Simulation summary

formula, symmetry, functional, Ca phonon band center [1/cm], Zn phonon band center [1/cm], P phonon band center [1/cm]
Ca2Zn2P3, C2/m, r2SCAN, 176, 138, 254